Simulation summary

BaCu2Se2 (I4/mmm), -1.5% biaxial strain in the (001) plane by DFT-r2SCAN -> strain normal to the (001) plane 1.326 %
orthorhombic Sn2Ca3Li (Pmc21) by DFT-PBE -> density 3.47 g/cm³, energy above competing phases 53 meV/atom, cohesive energy 2.84 eV/atom, states at Fermi level 0.75 per eV per atom